Calculated properties

## Ba₃Ge₆O₁₂N₂ [P3̄, #147]
r2SCAN shifted to the HSE06 gap results
ordinary-ray index of refraction at a wavelength of 589 nm: 1.80
index of refraction for c-polarized light (589 nm): 1.84

## Na₂SrV₂O₇ [R32, #155]
r2SCAN shifted to the HSE06 gap results
ordinary-ray index of refraction at a wavelength of 589 nm: 1.77
index of refraction for c-polarized light (589 nm): 1.72

## Cu₃Cr₄(PO₄)₆ [P1̄, #2]
r2SCAN+U shifted to the HSE06 gap results
index of refraction at 589 nm for light polarized 44° from the c-axis: 1.82
refractive index at 589 nm for light polarized at 15° to a: 1.88
real part of the refractive index at 589 nm with the electric field 19° off the b axis: 1.95

## Na₂Ba₄Mo₂O₁₁ [Amm2, #38]
r2SCAN shifted to the HSE06 gap results
real part of the refractive index for E ∥ a at 589 nm: 2.15
b-axis refractive index at 589 nm: 2.08
index of refraction for c-polarized light (589 nm): 2.06

## Rb₂LiPaTe₄ [P2/m, #10]
r2SCAN+rVV10 shifted to the HSE06 gap results
b-axis refractive index at 589 nm: 2.54
refractive index at 589 nm nearly normal to the ab plane: 2.71
refractive index at 589 nm for light polarized at 8° to a: 3.34

## CsS₃ [P1̄, #2]
r2SCAN+rVV10 shifted to the HSE06 gap results
index of refraction at 589 nm for light polarized 18° from the c-axis: 1.95
refractive index at 589 nm for light polarized at 21° to a: 2.42
real part of the refractive index at 589 nm with the electric field 12° off the b axis: 2.51

## K4BiIn3O8 [R-3m]
r2SCAN shifted to the HSE06 gap results
ordinary-ray index of refraction at a wavelength of 589 nm: 2.09
index of refraction for c-polarized light (589 nm): 1.97

## K5VO4F2 [Amm2]
r2SCAN shifted to the HSE06 gap results
real part of the refractive index for E ∥ a at 589 nm: 1.62
b-axis refractive index at 589 nm: 1.62
index of refraction for c-polarized light (589 nm): 1.63

## Cs₃Pm₂TbSe₆ [C2/m, #12]
r2SCAN+rVV10 shifted to the HSE06 gap results
refractive index at 589 nm normal to the ab plane: 2.36
b-axis refractive index at 589 nm: 2.48
real part of the refractive index for E ∥ a at 589 nm: 2.48

## RbCuPaSe₃ [Cmcm, #63]
r2SCAN+rVV10 shifted to the HSE06 gap results
real part of the refractive index for E ∥ a at 589 nm: 2.62
b-axis refractive index at 589 nm: 2.30
index of refraction for c-polarized light (589 nm): 2.68

## BaYCuO₃ [Cmcm, #63]
r2SCAN shifted to the HSE06 gap results
real part of the refractive index for E ∥ a at 589 nm: 2.11
b-axis refractive index at 589 nm: 2.05
index of refraction for c-polarized light (589 nm): 2.00

## TlPdI₂Br₆ [P1, #1]
r2SCAN+rVV10 shifted to the HSE06 gap results
refractive index at 589 nm for light polarized at 48° to a: 2.12
real part of the refractive index at 589 nm with the electric field 10° off the b axis: 2.72
index of refraction at 589 nm for light polarized 25° from the c-axis: 3.37

## Rb2CeMnO4 [P2/m]
r2SCAN+U shifted to the HSE06 gap results
index of refraction at 589 nm for light polarized 32° from the c-axis: 1.87
b-axis refractive index at 589 nm: 1.99
refractive index at 589 nm for light polarized at 15° to a: 2.08

## K₂TlMoCl₈ [P2/m, #10]
r2SCAN+U+rVV10 shifted to the HSE06 gap results
refractive index at 589 nm for light polarized at 21° to a: 1.75
index of refraction at 589 nm for light polarized 22° from the c-axis: 1.95
b-axis refractive index at 589 nm: 2.06

## C₈H₁₆Ag₂N₈Pt [P1̄, #2]
r2SCAN+rVV10 shifted to the HSE06 gap results
index of refraction at 589 nm for light polarized 34° from the c-axis: 1.75
real part of the refractive index at 589 nm with the electric field 31° off the b axis: 1.81
refractive index at 589 nm for light polarized at 13° to a: 1.98

## K₃NaBr₄ [Cmmm, #65]
r2SCAN+rVV10 shifted to the HSE06 gap results
real part of the refractive index for E ∥ a at 589 nm: 1.66
b-axis refractive index at 589 nm: 1.65
index of refraction for c-polarized light (589 nm): 1.65